Computed values

r2SCAN predicts that tetragonal Zr10CrSb5 (I422) has a computed band gap of 0.0 eV.
r2SCAN predicts that tetragonal YFe2Co2 (I4/mmm) has a nearest neighbours (Co–Co) of 2.27 Å, a nearest neighbours (Fe–Co) of 2.36 Å and a nearest neighbours (Y–Co) of 3.00 Å.
PBEsol+DMFT at 600 K with a fixed double counting predicts that tetragonal Mn2VGe (I4/mmm) (double counting: fixed, bands: pbesol, kelvin: 600) has a magnetic ions' share of the states at the poorer edge of the gap by DMFT, taken as 0 if there is no gap or a wide band sets it of 0.00 %.
SevenNet-l3i5 (machine-learned potential) gives monoclinic Y2Pt2Ga3 (C2/m) a lowest optical phonon at the zone centre (negative if imaginary) of 60.67 cm⁻¹.
r2SCAN gives trigonal LaPtSbO6 (P312) (T = 600 K) a cubic forces at classical thermal displacements percent of harmonic of 19, a four phonon percent of heat carrying phonons scattering of 7 and a tunnelling percent of conductivity of 6.
r2SCAN predicts that monoclinic RbAu(IO3)4 (C2) (T = 600 K) has a lattice thermal conductivity within one 100 nm grain (a) of 0.74 W/(m K), a lattice thermal conductivity within one 100 nm grain (b) of 0.38 W/(m K) and a lattice thermal conductivity within one 100 nm grain (c) of 0.80 W/(m K).
r2SCAN+U+rVV10 predicts that monoclinic CsFe2SnCl8 (C2/m) has a volume of 29 Å³/atom.
r2SCAN predicts that trigonal CaZnSnF6 (P312) has a gap slope with pressure of -85.9 meV/GPa, a computed gap slope with log volume of 5.24 eV, a computed least direct gap slope with log volume of 5.20 eV and a hydrostatic bulk modulus of 60.9 GPa.
r2SCAN gives monoclinic Ca2Au2In3 (C2/m) a field gradient Vzz (Ca) of -1.06 ×10²¹ V/m², a field gradient's asymmetry (Ca) of 0.97, a quadrupole coupling size (Ca) of 1.05 MHz and a highest NQR line (Ca) of 0.202 MHz.
r2SCAN gives δ-HfN a magnetic moment of 0.0 μB/atom.
r2SCAN gives monoclinic BaP4O11 (P2_1/c) a formation energy of -2.5 eV/atom.
r2SCAN with HSE06 band edges predicts that Ho substituting for Ga (HoGa) in cubic ordered Ga0.75Al0.25P (P-43m) (Δμ at the growth limit of lowest defect ΔH_f) has a formation energy with Fermi level at valence band top (charge +1) of 2.87 eV, a formation energy with Fermi level at valence band top (charge 0) of 2.37 eV, a formation energy with Fermi level at valence band top (charge -1) of 4.94 eV and a formation energy with Fermi level at valence band top (charge -2) of 7.66 eV.